compound; symmetry; theory; lowest optical phonon at the zone centre (negative if imaginary) [cm⁻¹]
tetragonal In6ZnGeN8; P-42m, tetragonal; r2SCAN; 90.97